DFT results

Ta2VC3 [C2/m]; DFT (r2SCAN); volume of the conventional unit cell 253.0 Å³; number of formula units Z 4; volume per atom 10.54 Å³
Ti2CBr2 [R-3m]; r2SCAN+D3; volume of the conventional unit cell (hexagonal axes) 256.4 Å³; number of formula units Z 3; volume per atom 17.09 Å³
LiMgNi5Sb2 [P3m1]; DFT (r2SCAN); volume of the conventional unit cell 119.3 Å³; number of atoms in the cell 9
LiBa2YPb2 [P-4m2]; DFT (PBE); volume of the conventional unit cell (6 atoms) 217.3 Å³; volume per atom 36.22 Å³
MgRuRhSi [F-43m]; DFT (PBEsol); volume of the conventional unit cell (Z = 4) 208.4 Å³; volume per atom 13.02 Å³
K2RuO2Cl4 [I4/mmm]; r2SCAN+D3(BJ); volume of the conventional unit cell 407.8 Å³; number of atoms in the cell 18
TiBAsO6 [P1]; hybrid DFT (HSE06); volume of the conventional unit cell (9 atoms) 115.5 Å³
AlF3 [P6322]; hybrid DFT (HSE06); volume of the conventional unit cell (8 atoms) 78.80 Å³